## (130)-oriented LaWB4 surface (Cmmm)
r2SCAN+rVV10 results
surface formation energy: 2.40 J m⁻²

## (021)-oriented BaSrMgP2 surface (Cmc2_1)
r2SCAN+rVV10 results
remark: may be polar
surface formation energy: 0.94 J m⁻²

## (10-13)-oriented Hf2Nb2Mn6GaAl surface (P3m1)
r2SCAN results
surface formation energy: 2.23 J m⁻²

## FeOs (Pm-3m), (210) surface
r2SCAN results
surface formation energy: 3.15 J m⁻²

## (10-17)-oriented La4YON4 surface (R-3m)
r2SCAN+rVV10 results
surface formation energy: 1.07 J m⁻²

## (001)-oriented BeSe surface (P4_2/mnm), terminated by BeSe over BeSe
r2SCAN results
surface formation energy: 0.49 J m⁻²

## cristobalite-type BAsO4 (I-4), (112) surface
r2SCAN results
surface formation energy: 0.78 J m⁻²

## (001)-oriented Ag2SiO3 surface (P2_12_12_1)
r2SCAN results
surface formation energy: 0.73 J m⁻²

## (103)-oriented RbSnBi surface (I-42d)
r2SCAN results
surface formation energy: 0.21 J m⁻²

## AuP (Imma), (101) surface
r2SCAN results
surface formation energy: 0.82 J m⁻²

## (110)-oriented Sc3Ir2Zn surface (P4/mmm), film thickness 9.0 Å
PET-OMAD-S (machine-learned potential) results
surface formation energy: 1.60 J m⁻²

## (100)-oriented Th3Ni3Sb4 surface (I-43d), spin-paired calculation
r2SCAN+rVV10 results
remark: may be polar
surface formation energy: 1.69 J m⁻²

## (110)-oriented defect chalcopyrite CdGa2Te4 surface (I-4), terminated by half a plane of CdGa over Te
r2SCAN+rVV10 results
surface formation energy: 0.69 J m⁻²

## Be2SnGeP4 (I-4), (101) surface
r2SCAN results
surface formation energy: 1.05 J m⁻²

## NaPd3Hg5 (Amm2), (100) surface
r2SCAN results
surface formation energy: 0.35 J m⁻²

## (100)-oriented Cr3Ta7O19 surface (Pm)
r2SCAN results
remark: may be polar
surface formation energy: 1.02 J m⁻²